When MoCu$_2$O$_4$ [P4/nbm, #125] is calculated with r2SCAN+U, the total magnetic moment per atom is 0.00 μB per atom.